First-principles data

Within r²SCAN with HSE06 band edges, Ca on Ge's site in CaGe2O5 (P-1) (site 1a at 0 0 0) is found to have an emission width at 300 K (electron capture at charge -1) of 0.75 eV. An oxygen monovacancy (V_O) in BaSn2O3 (barium tin oxide) (C2/c) (site 4e at 0 0.63 0.25) was studied in r²SCAN with HSE06 band edges (remark: further charges may be stable), where its emission width at 300 K (electron capture at charge +1) equals 0.38 eV.